First-principles data

At the MACE-MPA-0 (machine-learned potential) level, Cu4SnAs (space group P4mm) shows a volume of the unit cell (6 atoms) of 92.28 Å³.

According to GGA-PBEsol, ordered PdGe0.5Si0.5 (space group Pmn2_1) has a volume of the unit cell of 121.8 Å³ and a number of atoms in the cell of 8.

According to r2SCAN+rVV10, BaCdO2 (space group R-3m) has a volume of the unit cell (hexagonal axes) of 278.4 Å³ and a number of atoms in the cell of 12.

According to r2SCAN+rVV10, GaCrGeS5 (space group P-1) has a volume of the unit cell (32 atoms) of 708.8 Å³.

At the HSEsol level, double perovskite Cs2AgAuCl6 (space group I4/mmm) shows a volume of the unit cell of 583.2 Å³ and a number of formula units Z of 2.

According to PET-OMat-S (machine-learned potential), CeLaRu4 (space group F-43m) has a volume of the unit cell (Z = 4) of 444.5 Å³.

At the HSE06 level, α-VIr shows a volume of the unit cell of 107.4 Å³, a number of formula units Z of 4 and a volume per atom of 13.43 Å³.

At the HSE06 level, AgMnO2 (space group C2/m) (remark: not the ground state) shows a volume of the unit cell of 101.7 Å³ and a number of formula units Z of 2.

At the HSE06 level, BaC2 (space group C2/c) shows a volume of the unit cell (Z = 4) of 279.4 Å³ and a volume per atom of 23.28 Å³.

According to r²SCAN, WMoNi6 (space group Pmm2) has a volume of the unit cell of 92.48 Å³ and a number of formula units Z of 1.

At the MACE-MPA-0 (machine-learned potential) level, MgCd2ZnSe4 (space group R3m) shows a volume of the unit cell (hexagonal axes, 24 atoms) of 666.5 Å³.

At the HSE06 level, Rb3KNb4(PO4)8 (space group P-1) shows a volume of the unit cell (48 atoms) of 780.0 Å³ and a volume per atom of 16.25 Å³.

According to HSE06, Ir6Zn3AlGa2 (space group Immm) has a volume of the unit cell (24 atoms) of 325.0 Å³.

According to GGA-PBEsol, Na3PS4 (space group Pmn21) has a volume of the unit cell (16 atoms) of 410.6 Å³ and a volume per atom of 25.66 Å³.

According to HSE06, CsOH (space group Cmc2_1) has a volume of the unit cell of 232.2 Å³ and a number of atoms in the cell of 12.

According to r²SCAN, LiTbP4O12 (space group C2/c) has a volume of the unit cell of 886.3 Å³, a number of atoms in the cell of 72 and a volume per atom of 12.31 Å³.

According to r2SCAN+rVV10, C7H9AgF4O4S2 (space group P-1) has a volume of the unit cell (Z = 2) of 571.3 Å³.

At the MACE-MPA-0 (machine-learned potential) level, Si4C3Ge (space group P-43m) shows a volume of the unit cell of 102.4 Å³ and a number of atoms in the cell of 8.

According to r²SCAN, YBO3 (space group R-3c) has a volume of the unit cell (hexagonal axes) of 356.4 Å³, a number of formula units Z of 6 and a volume per atom of 11.88 Å³.

According to AM05, In3Sb2As (space group I4/mmm) has a volume of the unit cell of 311.6 Å³ and a number of atoms in the cell of 12.

At the GGA-PBEsol level, Y3Zr3CoSb2 (space group P-62m) shows a volume of the unit cell (Z = 1) of 209.5 Å³ and a volume per atom of 23.28 Å³.

According to r²SCAN, VCo3Al2 (space group P4/mmm) has a volume of the unit cell of 69.75 Å³ and a number of atoms in the cell of 6.

At the r²SCAN level, CaYAlO4 (space group C2/m) shows a volume of the unit cell of 314.2 Å³ and a number of atoms in the cell of 28.

According to r2SCAN+rVV10, Ba5Sc2NbO9Br2 (space group P4mm) has a volume of the unit cell of 338.8 Å³ and a number of atoms in the cell of 19.

At the r²SCAN level, YWB4 (space group Pbam) shows a volume of the unit cell (24 atoms) of 254.4 Å³.

According to r2SCAN+D3, SrCd2Br3Cl3 (space group P31m) has a volume of the unit cell (9 atoms) of 262.3 Å³.

At the MACE-MPA-0 (machine-learned potential) level, BaCaP2 (space group P-6m2) shows a volume of the unit cell of 115.0 Å³ and a number of formula units Z of 1.

At the GGA-PBEsol level, Sn3S2Se (space group Immm) shows a volume of the unit cell (12 atoms) of 293.6 Å³.

At the r²SCAN level, delta-ZnCl2 shows a volume of the unit cell (12 atoms) of 309.6 Å³.

According to r2SCAN+rVV10, ordered Cd0.25Zn0.75Se (space group Pmn2_1) has a volume of the unit cell (16 atoms) of 381.0 Å³.

At the r2SCAN+rVV10 level, KSr2NpCl8 (space group Pmmm) shows a volume of the unit cell of 336.6 Å³, a number of atoms in the cell of 12 and a volume per atom of 28.05 Å³.

At the r2SCAN+D4 level, IrTeCl (space group Pmmn) shows a volume of the unit cell of 141.8 Å³, a number of formula units Z of 2 and a volume per atom of 23.63 Å³.